Simulation summary

At the r²SCANh level, FeSi3O8 (No. 3) shows a band gap calculated with the r2SCANh hybrid functional of 1.37 eV and an Eg,dir − Eg (r2SCANh) of 0.01 eV.